DFT results

orthorhombic In2Ga2AlSb5 (C2221, No. 20) by PBEsol → V/N 31.0 A^3/atom
orthorhombic CaNi2AsN (Cmcm, No. 63) by r²SCAN → density of states at the Fermi level 0.52 per eV per atom
orthorhombic PuAlB4 (Pbam, No. 55) by r²SCAN → average QTAIM atomic volume of Pu 17.0 Å³, average QTAIM atomic volume of Al 4.8 Å³, average QTAIM atomic volume of B 9.9 Å³
BaRh(PO4)2 (C2/m) by r²SCAN → main component Vzz of the EFG tensor at Ba -14.2 ×10²¹ V/m², Ba-site field-gradient asymmetry parameter 0.18, magnitude of the Ba quadrupole coupling constant 80.8 MHz, highest nuclear quadrupole resonance frequency of barium 40.6 MHz, main component Vzz of the EFG tensor at Rh -7.61 ×10²¹ V/m², Rh-site field-gradient asymmetry parameter 0.50